Computed values

scandium gallium aluminum oxide (ScGa2AlO6) (#33) | DFT-r2SCAN | unit-cell volume: 419.2 Å³ | number of formula units Z: 4
ordered Si0.375Ge0.625 (#8) | PET-OMat-S (machine-learned potential) | unit-cell volume: 358.4 Å³ | number of atoms in the cell: 16